Computed values

Calculations on La<sub>2</sub>TiN<sub>3</sub> in No. 63 with PBEsol+DMFT at 600 K, paramagnetic yield a m*/m<sub>band</sub> (DMFT) of 1.02, a Sommerfeld parameter γ per f.u. in dynamical mean-field theory (DMFT) of 6.9 mJ/(mol K²), a DMFT instantaneous local magnetic moment of 1.34 Bohr magnetons, a DMFT local moment m<sub>loc</sub> on long timescales of 0.01 Bohr magnetons and a charge gap of the paramagnetic DMFT solution of 0.0 eV.
With DFT-r2SCAN, we obtain for Hf2SnC in R3m a reflectance dip wavelength of 550 nm and a reflectance at the dip of 44 %.